Calculated properties

DFT (r2SCAN) run on BaSrZn3O5 (Amm2) finished: formation enthalpy = -1.94 eV per atom
r²SCAN+rVV10 run on Cl2 I4 Tl2 Zr1 (No. 12) finished: valence-band density-of-states effective mass = 1.8 m_0, valence-band effective DOS at 300 K = 6.2e+19 cm⁻³, VB1–VB2 splitting = 0.24 eV
r²SCAN+U+rVV10 run on Cr1 F7 Sn1 (No. 2) finished: ρ_calc = 4.79 g/cc, decomposition energy (negative if stable) = 21 meV atom⁻¹
DFT (r2SCAN) run on Lu1 Nb2 O8 Sc1 (No. 119), cell parameters taken from LuScV2O8 finished: computed E_gap = 4.20 eV
DFT (r2SCAN) run on Ag3 Mg4 Zn2 (No. 12) finished: Re(ε) at 633 nm = -23, optical dielectric constant (imaginary part, 633 nm) = 22
r²SCAN+rVV10 run on Zr–Ta–Nb–Ge–O glass (10.7 at.% Zr, 8.5 at.% Ta, 8.2 at.% Nb, 3.1 at.% Ge and 69.5 at.% O) (remark: a learned potential made the glass) finished: high-frequency dielectric constant = 4.42, static dielectric constant = 20.4
r²SCAN+rVV10 run on Li1 Po2 Rb1 Zn1 (No. 119) finished: computed E_gap = 1.15 eV
r²SCAN+U+rVV10 run on Ba1 Cl6 V2 (No. 162) finished: valence-band effective DOS at 300 K = 1.6e+21 cm⁻³, valence-band separation Ev1 − Ev2 within the VBM spin channel = 0.00 eV, depth of the opposite-spin valence-band top below the VBM = 2.58 eV
hybrid DFT (HSE06) run on Ba1 O7 Sr2 Tc2 (No. 139) finished: computed Eg (direct) = 3.08 eV, ρ_calc = 6.33 g/cc, decomposition energy (negative if stable) = -6 meV atom⁻¹
r²SCANh run on zircon-type EuVO4 finished: computed Eg (direct) = 2.28 eV
r²SCAN+U+rVV10 shifted to the HSE06 gap run on Cl5 K3 Mn1 (No. 140) finished: RI (long-wavelength limit) = 1.63, electronic dielectric constant = 2.67, refractive index n (λ = 589 nm) = 1.65, double refraction at long wavelengths = 0.011, birefringence value (Δn) at λ = 589 nm = 0.012, constringence = 45
HSE06 + spin-orbit coupling run on wurtzite BeTe (P63mc), electrons finished: (S²σ/τ)_max at T = 300 K subject to abs(S) ≥ 100 μV/K = 44 ×10¹⁰ W/(m K² s)